DFT results

PBEsol+DMFT gives ZrVS$_4$ (Cm, no. 8) (lattice fixed to that of ZrMoS$_4$) an electronic specific heat coefficient C$_{el}$/T of 35.796 mJ/(mol K²).

PBEsol+DMFT at 600 K with a fixed double counting predicts that Dy$_4$NiZn (F-43m, no. 216) (remark: 4f levels left out) has a proportion of states on the magnetic ions at the poorer edge of the DMFT band gap, defined as 0 if the gap is absent or set by a broad band of 0.00 % and an electronic heat capacity coefficient by DMFT of 13.32 mJ/(mol K²).

r2SCAN predicts that Cu$_2$MnGa (Fm-3m, no. 225) has a formation energy relative to the convex hull of 25 meV/atom, a cohesive energy per atom of 3.60 eV/atom, a N(E$_F$) of 0.31 per eV per atom, a γ$_{band}$ of 2.88 mJ/(mol K²) and a ρ of 8.09 g/cm³.

r2SCAN gives Nb$_3$Mn (Immm, no. 71) a formation energy relative to the convex hull of 85 meV/atom, a cohesive energy per atom of 5.56 eV/atom, a N(E$_F$) of 0.93 per eV per atom, a γ$_{band}$ of 8.80 mJ/(mol K²) and a ρ of 8.21 g/cm³.

r2SCAN gives Ni$_3$AgO (Pm-3m, no. 221) a formation energy relative to the convex hull of 305 meV/atom, a cohesive energy per atom of 4.10 eV/atom, a N(E$_F$) of 0.50 per eV per atom, a γ$_{band}$ of 5.85 mJ/(mol K²) and a ρ of 8.78 g/cm³.

r2SCAN predicts that zincblende SnGe has a formation energy relative to the convex hull of 30 meV/atom, a cohesive energy per atom of 3.54 eV/atom, a N(E$_F$) of 0.003 per eV per atom, a γ$_{band}$ of 0.016 mJ/(mol K²), a ρ of 5.52 g/cm³ and an energy of formation including the spin-orbit interaction of 0.031 eV/atom.

r2SCAN gives Sr$_2$Mg$_3$Au$_4$Al (P-4m2, no. 115) a formation energy relative to the convex hull of 47 meV/atom, a cohesive energy per atom of 3.23 eV/atom, a N(E$_F$) of 0.43 per eV per atom, a γ$_{band}$ of 10.1 mJ/(mol K²), a ρ of 7.62 g/cm³ and an energy of formation including the spin-orbit interaction of -0.641 eV/atom.

r2SCAN gives K$_2$Ta$_4$O$_{11}$ (R-3c, no. 167) a vibrational contribution to the entropy at 50 K of 26 J/(mol K), a vibrational contribution to the entropy at 100 K of 90 J/(mol K), a vibrational contribution to the entropy at 200 K of 228 J/(mol K), a vibrational contribution to the entropy at 298 K of 345 J/(mol K), a vibrational contribution to the entropy at 600 K of 598 J/(mol K) and a vibrational contribution to the entropy at 1000 K of 804 J/(mol K).

r2SCAN predicts that Ni$_2$VAl (Fm-3m, no. 225) has a vibrational contribution to the entropy at 50 K of 12.4 J/(mol K), a vibrational contribution to the entropy at 100 K of 40.4 J/(mol K), a vibrational contribution to the entropy at 200 K of 89.2 J/(mol K), a vibrational contribution to the entropy at 298 K of 124.4 J/(mol K), a vibrational contribution to the entropy at 600 K of 190.8 J/(mol K) and a vibrational contribution to the entropy at 1000 K of 240.8 J/(mol K).

r2SCAN+U+rVV10 gives FeOCl (Pmmn, no. 59) a vibrational contribution to the entropy at 50 K of 5.7 J/(mol K), a vibrational contribution to the entropy at 100 K of 19.2 J/(mol K), a vibrational contribution to the entropy at 200 K of 48.0 J/(mol K), a vibrational contribution to the entropy at 298 K of 71.1 J/(mol K), a vibrational contribution to the entropy at 600 K of 118.5 J/(mol K) and a vibrational contribution to the entropy at 1000 K of 155.4 J/(mol K). As measured, it has a standard entropy of 80.8 J/(mol K) (298 K).

r2SCAN gives Y3CuAl5 (P-62m) a formation energy relative to the convex hull of 13 meV/atom, a cohesive energy per atom of 4.34 eV/atom, a N(E$_F$) of 0.47 per eV per atom, a γ$_{band}$ of 9.99 mJ/(mol K²) and a ρ of 4.23 g/cm³.

ab initio molecular dynamics (r2SCAN, at a learned potential's melting point) predicts that MgAl4Sb5 (I-4) (temperature: melting, phases: both) has a melting enthalpy ΔH$_m$ from first-principles molecular dynamics of 313 kJ/mol, a volume expansion on melting ΔV/V$_s$ of -3.9 %, a density ρ in the molten state at the predicted melting temperature (ab initio MD) of 4.14 g/cm³, an AIMD density of states at the Fermi level of the liquid at the calculated melting point of 0.39 per eV and atom and an AIMD crystal volume at the calculated melting temperature of 30.97 Å³/atom.

r2SCAN predicts that Sc$_2$Mg$_6$Zr (P6/mmm, no. 191) has a formation energy relative to the convex hull of 62 meV/atom, a cohesive energy per atom of 2.65 eV/atom, a N(E$_F$) of 0.90 per eV per atom, a γ$_{band}$ of 19.17 mJ/(mol K²) and a ρ of 2.63 g/cm³.

r2SCAN+rVV10 predicts that La$_5$InSe$_4$ (I4/m, no. 87) has a formation energy relative to the convex hull of 26 meV/atom, a cohesive energy per atom of 5.39 eV/atom, a N(E$_F$) of 0.42 per eV per atom, a γ$_{band}$ of 9.9 mJ/(mol K²) and a ρ of 6.32 g/cm³.

r2SCAN predicts that Zr$_3$MnGa$_3$ (C2/m, no. 12) has a formation energy relative to the convex hull of 25 meV/atom, a cohesive energy per atom of 4.71 eV/atom, a N(E$_F$) of 0.47 per eV per atom, a γ$_{band}$ of 7.70 mJ/(mol K²) and a ρ of 6.88 g/cm³.

r2SCAN+U predicts that Bi$_5$Fe$_2$O$_{12}$ (C2/m, no. 12) has an isochoric heat capacity C$_V$ at T = 50 K of 87 J/(mol K), an isochoric heat capacity C$_V$ at T = 100 K of 198 J/(mol K), an isochoric heat capacity C$_V$ at T = 200 K of 340 J/(mol K), an isochoric heat capacity C$_V$ at T = 298 K of 401 J/(mol K), an isochoric heat capacity C$_V$ at T = 600 K of 454 J/(mol K) and an isochoric heat capacity C$_V$ at T = 1000 K of 466 J/(mol K).